* hexagonal potassium lanthanum oxide (KLaO2) (P63/mmc, No. 194): DD-r²SCANH theoretical direct gap E_g,dir 6.459 eV
* tetragonal Th2In intermetallic (I4/mcm, No. 140): DFT (r2SCAN) average Bader charge of Th 0.59 e, average Bader charge of In -1.19 e
* tetragonal Hf2La2O5S2 (I4/mmm, No. 139): DFT (r2SCAN) electron Fröhlich coupling constant 2.04, electron polaron stabilization energy 130 meV, conduction-band polaron mass 1.3 m_0, valence-band Fröhlich constant 2.24
* monoclinic PdCs4P2Se8 (P21/c, No. 14): r²SCAN+rVV10 average volume per atom 33 Å^3/atom
* orthorhombic cadmium beryllium oxide (Cd2BeO3) (Cmc21, No. 36), substitutional indium impurity at the cadmium site, growth conditions most conducive to defect formation: r²SCAN with HSE06 band edges (remark: further charges may be stable) defect formation energy at the valence band maximum (q = +1) -2.19 eV, defect formation energy at the valence band maximum (q = 0) -0.07 eV
* ScNi2(100) contact on tetragonal HfO2(100), lattice match 3: r²SCAN+rVV10 with HSE06 band edges (remark: this method failed a lab check: a barrier's change between two metals on one substrate) φ_Bn 1.78 eV, φ_Bp 4.53 eV
* triclinic C4H8N3O4As (P1, No. 1): HSE06+BSE exciton binding energy (lowest direct state) 1.814 eV, lowest bright exciton energy 3.116 eV, index of refraction at 589 nm (excitons included) 1.837
* orthorhombic titanium tin antimonide (TiSn3Sb5) (Pmmm, No. 47): DFT (r2SCAN) mass density 6.78 g/cc, formation energy ΔE_cp relative to the most competing phases 73 meV per atom, cohesion energy 3.10 eV atom⁻¹, N(E_F) 0.49 per eV per atom
* PbTe(100)/hexagonal MoTe2(0001) junction, lattice match 2: r²SCAN+rVV10 with HSE06 band edges valence band offset ΔE_v (positive if lower in MoTe2) 0.368 eV, conduction band offset ΔE_c (positive if lower in MoTe2) -0.455 eV
* Hf2Zr7 (P-62m): DFT (r2SCAN) average Bader charge of Hf -0.91 e, average Bader charge of Zr 0.26 e
* trigonal TiGaIn3Fe6MnO18 (P3, No. 143): r²SCAN+U formation enthalpy -1.9 eV atom⁻¹
* trigonal aluminum selenide (P3m1, No. 156), temperature: 600 K: r²SCAN+rVV10 lattice thermal conductivity κ_L of an individual 100 nm crystallite along the a axis 4.1 W/m·K, phonon thermal conductivity in the b direction inside one 100 nm grain 4.1 W/m·K, phonon thermal conductivity in the c direction inside one 100 nm grain 0.52 W/m·K
* triclinic C9H12ClCuN5O6 (P-1, No. 2): hybrid DFT (HSE06) size of the largest magnetic moment inside any copper atomic sphere 0.75 Bohr magnetons
* monoclinic Al4Ga4N7P (Cm, No. 8), neutral native phosphorus interstitial, periodic cell with 32 atoms: hybrid DFT (HSE06) (remark: doubtful) net spin magnetisation per cell 0.333 Bohr magnetons, largest local spin magnetic moment μ_spin 0.095 Bohr magnetons
* Sc2SbSe (R-3m): DFT-LDA formation enthalpy -1.4 eV atom⁻¹
* SrPd2In (P63/mmc): r²SCAN+rVV10 average vacancy-set energy 1.41 eV
* orthorhombic hafnium niobium boride (HfNbB3) (Cmcm, No. 63): DFT (r2SCAN) electric field gradient V_zz at Hf 8.47 ×10²¹ V/m², hafnium electric field gradient (EFG) asymmetry parameter 0.10, modulus of the hafnium nuclear quadrupole coupling e²Qq/h 690 MHz, highest Hf NQR frequency 148 MHz, electric field gradient V_zz at Nb 5.18 ×10²¹ V/m², niobium electric field gradient (EFG) asymmetry parameter 0.13
* orthorhombic copper magnesium oxide (CuMgO2) (Cmme, No. 67), temperature: 300 K: DFT (r2SCAN) median mean free path of heat carriers 52 nm, median group velocity of heat-carrying phonons 3.9 km s⁻¹, median relaxation time of heat-carrying phonons 11 ps
* tetragonal cerium(IV) germanate (I41/amd, No. 141): DFT (r2SCAN) mass density 5.64 g/cc, formation energy ΔE_cp relative to the most competing phases 38 meV per atom, cohesion energy 5.93 eV atom⁻¹
* ScOBr on In2Se3-oct: HSE06 with r²SCAN's spin-orbit shift theoretical bandgap of In2Se3-oct 1.50 eV, theoretical bandgap of ScOBr 4.83 eV
* orthorhombic lanthanum oxynitrate (Pmmn, No. 59): DFT (r2SCAN) energy separation ΔE to the next valence band 0.12 eV
* chalcopyrite zinc tin nitride (I-42d, No. 122): DFT (r2SCAN) hull distance 8 meV per atom, cohesion energy 3.66 eV atom⁻¹, mass density 6.53 g/cc, formation energy with SOC -0.078 eV atom⁻¹
* Y2SbO5 (P1): r²SCAN+rVV10 mass density 5.73 g/cc, formation energy ΔE_cp relative to the most competing phases 65 meV per atom, cohesion energy 6.29 eV atom⁻¹
* tetragonal Ag2Zn5Al intermetallic (I4/mmm, No. 139): MACE-MPA-0 (machine-learned potential) lowest zone-centre optic mode frequency (negative when imaginary) 55.93 cm^-1
* Sr2Cu2MgO2Se2 (I4/mmm): MACE-MPA-0 (machine-learned potential) elastic constant C11 153.9 GPa, elastic constant C12 57.24 GPa, elastic constant C13 41.44 GPa, elastic constant C33 95.60 GPa, elastic constant C44 -5.47 GPa
* KTaP2O6(P2O7) (P212121), Cl on O's site, site 4a at 0.1 0.4 0.92: r²SCAN with HSE06 band edges (remark: further charges may be stable) N_unpaired (q = +1) 0.00, N_unpaired (q = 0) 1
* tetragonal barium tin oxide (Ba4Sn3O10) (I4/mmm, No. 139), O 1s core level: hybrid DFT (HSE06) core-electron binding energy (CEBE) measured from the VB top 526.26 eV
* trigonal CoNi2Ga6 intermetallic (P-3m1, No. 164), neutral nickel vacancy defect, periodic cell with 36 atoms: DFT (r2SCAN) average nearest-neighbor outward relaxation at the defect site -0.027 Å, maximum displacement of a host atom from its unrelaxed position 0.152 Å
* orthorhombic Eu5B3O9F (Pnma, No. 62): DFT (r2SCAN) hull distance 16 meV per atom, cohesion energy 6.23 eV atom⁻¹, mass density 6.45 g/cc
* hexagonal YGaO3 (P63cm), (11-20) surface, ending in O over Ga3O5: DFT (r2SCAN) surface energy per unit area 0.9 J/m2
* calcium ferrite-type magnesium aluminate (Pnma, No. 62), substitutional lithium impurity at the magnesium site: r²SCAN with HSE06 band edges (remark: further charges may be stable) trap level E_t − E_v (−/0) 1.36 eV, trap depth E_c − E_t (−/0) 5.77 eV
* tetragonal ZrZnAl2 intermetallic (P4/mmm, No. 123): DFT (r2SCAN) (remark: metallic, and in good metals electrons carry most of the heat) electronic thermal conductivity LσT at 300 K (Wiedemann–Franz) 110 W/m·K, B/G ratio 1.30, longitudinal acoustic velocity 6.58 km s⁻¹, transverse sound velocity 4.05 km s⁻¹, mean acoustic wave velocity 4.47 km s⁻¹, Debye temperature (Θ_D) 521 K, minimal lattice thermal conductivity (k_min) 1.3 W/m·K